- Tl3PrSm2Se6 [C2/m]: r2SCAN+rVV10 volume per atom 30.0 Å3/atom
- Co2CsO18P6 [C2/m]: r2SCAN+U density of states at the Fermi energy 0.21 per eV per atom
- Al5Cr [R-3c]: DFT (r2SCAN) average atomic basin volume of chromium from Bader analysis 15.7 Å^3, average atomic basin volume of aluminum from Bader analysis 14.6 Å^3
- GeO4Sn [P2/c]: DFT (r2SCAN) net spin moment 0.00 μB/atom